According to DFT (r2SCAN), amorphous W57Si31Nb12 (remark: a learned potential made the glass) has a states at Fermi level of 0.51 per eV per atom and a bare Sommerfeld coefficient of 1.4 ×10⁻⁴ k_B/K per atom.
According to DFT (r2SCAN), amorphous Ni50W24Ta14B12 (remark: a learned potential made the glass) has a states at Fermi level of 0.72 per eV per atom and a bare Sommerfeld coefficient of 2.0 ×10⁻⁴ k_B/K per atom.
According to DFT (r2SCAN), melt-quenched amorphous Zr70Si16Ta14 (remark: a learned potential made the glass) has a states at Fermi level of 0.93 per eV per atom and a bare Sommerfeld coefficient of 2.6 ×10⁻⁴ k_B/K per atom.
According to DFT (r2SCAN), glassy Mo0.5Si0.5 (remark: a learned potential made the glass) has a states at Fermi level of 0.51 per eV per atom and a bare Sommerfeld coefficient of 1.4 ×10⁻⁴ k_B/K per atom.
According to DFT (r2SCAN), melt-quenched amorphous Ti56Ta18Si14Zr12 (remark: a learned potential made the glass; some cells are partly ordered) has a states at Fermi level of 1 per eV per atom and a bare Sommerfeld coefficient of 2.9 ×10⁻⁴ k_B/K per atom.
At the DFT (r2SCAN) level, melt-quenched amorphous Mo0.6W0.4 (remark: a learned potential made the glass; some cells are partly ordered) shows a states at Fermi level of 0.77 per eV per atom and a bare Sommerfeld coefficient of 2.2 ×10⁻⁴ k_B/K per atom.
At the DFT (r2SCAN) level, melt-quenched amorphous Ta62Cu23Ir8Pt7 (remark: a learned potential made the glass; some cells are partly ordered) shows a states at Fermi level of 0.70 per eV per atom and a bare Sommerfeld coefficient of 2.0 ×10⁻⁴ k_B/K per atom.
According to DFT (r2SCAN), Sm5Ir3 [P4/ncc] (remark: 4f levels left out) has a states at Fermi level of 0.66 per eV per atom, an unenhanced Sommerfeld coefficient of 12.40 mJ/(mol K²), a density of 11.12 g/cm³ and a states at Fermi level with spin-orbit coupling of 0.68 per eV per atom.